Calculated properties

We ran MACE-MPA-0 (machine-learned potential) on Ti2MoPd [P4/mmm] and found that its second-order elastic constant C44 is 42.81 GPa, its isotropic Poisson ratio (VRH) is 0.346, its longitudinal wave velocity of the polycrystalline aggregate is 5.369 km/s, its aggregate shear-wave velocity V_S is 2.604 km/s and its Debye characteristic temperature from elastic data is 346.8 K.